Calculated properties

[r2SCAN] CaPd (Cmcm): n(Pd 4d) per atom summed over filled states = 9.7, mean energy of the filled palladium 4d states measured from the Fermi level = -2.50 eV
[r2SCAN] KZn₂(HPO₄)(PO₄) (P-1, No. 2): αe = 3.11, electron polaron binding energy = 167 meV, electron-polaron mass m_pol = 1.0 m0, hole–LO-phonon Fröhlich coupling αh = 12.7, mean LO phonon frequency ωLO = 51 meV
[r2SCAN] ordered Mg₂.₅Zn₀.₅In₂ (P4/mmm, No. 123): Zn 3d partial density of states at the Fermi level per eV per Zn atom = 0.005, In 5s partial density of states at the Fermi level per eV per In atom = 0.095, In 5p partial density of states at the Fermi level per eV per In atom = 0.39
[r2SCAN] MnAl (Pnma, No. 62): width of the hyperbolic region = 0.00 eV, average interband ε₂ between 800 and 2500 nm = 26